Calculated properties

Calculations on a neutral sulfur-site vacancy in In3GaTe3S in Cm (32-atom supercell, referenced to the pure elements) with DFT-PBEsol yield an E_f of 1.84 eV. With DFT (r2SCAN), we obtain for a neutral nitrogen-site vacancy in TaWN in P4/nmm (in the nitrogen-rich limit) an E_f of 3.25 eV. With DFT (r2SCAN), we obtain for a neutral sulfur-site vacancy in AIS in R-3m (in the sulfur-rich limit) an E_f of 1.88 eV. With DFT-PBEsol, we obtain for a neutral nickel-site vacancy (next to 8 Ni and 4 Zn) in RuNi6Zn in P4/mmm (32-atom supercell, referenced to the pure elements) (remark: doubtful: the cells may be in different spin or electronic states, so their differences needn't come from the stated change) an E_f of 1.36 eV. Calculations on a neutral carbon-site vacancy in Sn2Ge3C in Cm (30-atom supercell, referenced to the pure elements) with hybrid DFT (HSE06) (remark: doubtful: it includes the strain energy of another functional's geometry) yield an E_f of -1.51 eV. With DFT (r2SCAN), we obtain for a neutral oxygen-site vacancy (site 3 of 3) in Ba2Cu3O5 in Cmmm (50-atom supercell, referenced to the pure elements) an E_f of 2.53 eV. With r2SCAN+rVV10, we obtain for a neutral silicon-site vacancy in Sr3Si2As4 in C2/c (in the silicon-rich limit) an E_f of 2.42 eV. With DFT-PBEsol, we obtain for neutral interstitial copper in copper indium telluride in R3m (28-atom supercell, referenced to the pure elements) an E_f of 0.86 eV.